r²SCAN run on cubic Ca3Ir4Si4 [I-43m, #217] finished: unit cell volume (22 atoms) = 408.8 Å³, volume per atom = 18.58 Å³
vdW-DF2 run on BaAsO3 [Fm-3m] finished: unit cell volume = 574.6 Å³, number of atoms in the cell = 40, volume per atom = 14.37 Å³
r²SCAN+rVV10 run on rhombohedral Y2ScGaN4 [R3m, #160] finished: unit cell volume (hexagonal axes, 24 atoms) = 297.5 Å³, volume per atom = 12.40 Å³
PET-MAD-S 1.6 (machine-learned potential) run on orthorhombic SrAu2SnS4 [I222, #23] finished: unit cell volume (Z = 2) = 409.0 Å³, volume per atom = 25.57 Å³
PBEsol run on rhombohedral Cu3VSTe3 [R3m, #160] finished: unit cell volume (hexagonal axes) = 552.0 Å³, number of atoms in the cell = 24, volume per atom = 23.00 Å³
r²SCAN+rVV10 run on cubic Fr2AgSbI6 [Fm-3m, #225] finished: unit cell volume (40 atoms) = 1699 Å³
r²SCAN run on hexagonal SiO2 [P6322, #182] finished: unit cell volume (12 atoms) = 189.2 Å³
r²SCAN run on monoclinic Sn5Si7 [Cm, #8] finished: unit cell volume = 618.1 Å³, number of atoms in the cell = 24, volume per atom = 25.75 Å³
rVV10 run on monoclinic Sn4GeSSe9 [Cm, #8] finished: unit cell volume = 780.2 Å³, number of formula units Z = 2
r²SCAN run on Ti2PtNiSi2 [R3m] finished: unit cell volume (hexagonal axes, 18 atoms) = 280.2 Å³, volume per atom = 15.56 Å³
HSE06 run on triclinic La7Ta8VO8N16 [P1, #1] finished: unit cell volume (40 atoms) = 524.4 Å³, volume per atom = 13.11 Å³
PET-OMat-S (machine-learned potential) run on CuPt-ordered GaAlAs2 [R3m, #160] finished: unit cell volume (hexagonal axes) = 284.1 Å³, number of formula units Z = 3
PET-OMat-S (machine-learned potential) run on hexagonal CsMgBr3 [P63/mmc, #194] finished: unit cell volume = 351.2 Å³, number of formula units Z = 2
HISS run on CaHgAs [P-1] finished: unit cell volume = 154.3 Å³, number of formula units Z = 2
PBE run on tetragonal Ti2HgN2 [P4mm, #99] finished: unit cell volume = 86.20 Å³, number of atoms in the cell = 5
r²SCAN run on cubic LaYMgGa [F-43m, #216] finished: unit cell volume = 425.1 Å³, number of formula units Z = 4
r²SCAN+rVV10 run on monoclinic Cu2In2TeS3 [C2, #5] finished: unit cell volume = 366.7 Å³, number of formula units Z = 2
LDA run on K2CdSnS4 [I-4] finished: unit cell volume (16 atoms) = 427.7 Å³
r²SCAN run on rhombohedral AgSbO3 [R-3c, #167] finished: unit cell volume (hexagonal axes, 30 atoms) = 357.4 Å³, volume per atom = 11.91 Å³
PET-OMat-S (machine-learned potential) run on Ga2AlAsSb2 [I-4m2] finished: unit cell volume = 267.9 Å³, number of formula units Z = 2
LDA run on rhombohedral TiScO3 [R3c, #161] finished: unit cell volume (hexagonal axes, 30 atoms) = 317.0 Å³
r²SCAN run on tetragonal Mg2SnSSe2 [I4mm, #107] finished: unit cell volume = 267.3 Å³, number of atoms in the cell = 12
r²SCAN run on monoclinic Li4Sr3SnPbN6 [Cm, #8] finished: unit cell volume (30 atoms) = 445.6 Å³
PBEsol run on tetragonal Cs2RbKS2 [P-4m2, #115] finished: unit cell volume (6 atoms) = 237.7 Å³